DFT results

CoPt4Cu3 [P1] by PBEsol -> conventional cell volume (8 atoms) 105.1 Å³
Sc₂SbS [Pnma] by r2SCAN+rVV10 -> conventional cell volume (Z = 4) 349.6 Å³
BiFe2AlO6 [R3] by PBE -> conventional cell volume (hexagonal axes, 30 atoms) 338.2 Å³
WGeAs [C2/m] by r2SCAN -> conventional cell volume (Z = 4) 202.8 Å³
PbBi₆Se₁₀ (lead bismuth selenide) [R3̄m] by LDA -> conventional cell volume (hexagonal axes) 1423 Å³, number of formula units Z 3
Co-Al compound Co₅Al₃ [Im3̄m] by EAM (force field) -> conventional cell volume 200.2 Å³, number of atoms in the cell 16, volume per atom 12.52 Å³
La-Ni-Al compound La₃Ni₆Al₂ [Im3̄m] by r2SCAN -> conventional cell volume (Z = 4) 765.2 Å³
Ge5Si3 [Cm] by Tersoff (force field) -> conventional cell volume (16 atoms) 345.6 Å³
Y-Ni-In compound YNi₂In [P6₃/mmc] by PBEsol -> conventional cell volume 137.1 Å³, number of atoms in the cell 8, volume per atom 17.13 Å³
Sc3GeS2 [P-3m1] by r2SCAN -> conventional cell volume 113.5 Å³, number of atoms in the cell 6
hexagonal Mn3Ge [P63/mmc] by HISS (remark: doubtful) -> conventional cell volume 137.6 Å³, number of formula units Z 2
Cs₄RbSiBiAs₂ [P2₁/m] by r2SCAN -> conventional cell volume (18 atoms) 767.9 Å³